Sn2Si2CGe3 [Amm2]
functional: r2SCAN
unit cell volume: 344.5 Å³
number of atoms in the cell: 16
volume per atom: 21.53 Å³

Hf2Ta2Al3 [P6/mmm]
functional: mBEEF
unit cell volume (7 atoms): 120.3 Å³

Sr2PdGa3 [P-6m2]
functional: r2SCAN
conventional cell volume: 151.5 Å³
number of formula units Z: 1
volume per atom: 25.25 Å³

ZrGeSiO6 [P2]
functional: rigid-ion Morse (force field)
unit-cell volume (Z = 1): 170.7 Å³